DFT results

* BaZn(BO3)F [P-6], Fe_Zn: r²SCAN with HSE06 band edges (+/0) charge transition level above the VBM 3.00 eV, (+/0) charge transition level below the CBM 2.47 eV
* AgCuGa2Se4 [I-4], Mg_Cu: r²SCAN with HSE06 band edges (+/0) charge transition level above the VBM 1.30 eV, (+/0) charge transition level below the CBM 0.01 eV
* hexagonal WSi2 [P6222], In on Si's site: DD-RSH-CAM (0/-) charge transition level above the VBM 0.00 eV, (0/-) charge transition level below the CBM 0.26 eV
* Ba3ZnON2 [P4/mmm], Vac_Ba, on the 1a site, fractional coordinates 0, 0, 0: r²SCAN with HSE06 band edges (0/-) charge transition level above the VBM 0.00 eV, (0/-) charge transition level below the CBM 1.29 eV, (-/2-) charge transition level above the VBM 0.01 eV, (-/2-) charge transition level below the CBM 1.28 eV
* Ba2ZnSi2O7 [C2/c], interstitial H: r²SCAN with HSE06 band edges (+/-) charge transition level above the VBM 3.95 eV, (+/-) charge transition level below the CBM 1.96 eV
* alpha-quartz SiO2, C_O–Hf_Si: HSE06 (remark: C_O–Hf_Si(-1) has rearranged away from the named sites) (0/-) charge transition level above the VBM 4.06 eV, (0/-) charge transition level below the CBM 3.72 eV
* alpha-Al2O3, Ca_Al–N_O: HSE06 (remark: the host may rearrange around Ca_Al–N_O(+2)) (2+/0) charge transition level above the VBM 2.01 eV, (2+/0) charge transition level below the CBM 6.10 eV
* Zr3O3N2 [Cm], interstitial N: HSE06 (remark: further charges may be stable) (-/3-) charge transition level above the VBM 2.64 eV, (-/3-) charge transition level below the CBM 1.24 eV
* Bi4Ta2O11 [P-1], Vac_O, 2i site at (0.48, 0.45, 0.69): DD-RSH-CAM (remark: further charges may be stable) (2+/0) charge transition level above the VBM 3.27 eV, (2+/0) charge transition level below the CBM 1.40 eV
* CaF2 [Pnma], Mg_Ca: HSE06 (remark: further charges may be stable) (+/0) charge transition level above the VBM 0.87 eV, (+/0) charge transition level below the CBM 9.15 eV, (0/2-) charge transition level above the VBM 9.26 eV, (0/2-) charge transition level below the CBM 0.75 eV
* Ba5Si2N6 [P2_12_12_1], Co_Si, on the 4a site, fractional coordinates 0.19, 0.63, 0.81: HSE06 (-/2-) charge transition level above the VBM 1.98 eV, (-/2-) charge transition level below the CBM 0.50 eV
* Sr3Mg2Cu2As4 [P-3m1], Pm_Sr, on the 1a site, fractional coordinates 0, 0, 0: r²SCAN with HSE06 band edges (remark: 4f levels left out) (+/0) charge transition level above the VBM 0.66 eV, (+/0) charge transition level below the CBM 0.34 eV, (0/-) charge transition level above the VBM 0.93 eV, (0/-) charge transition level below the CBM 0.07 eV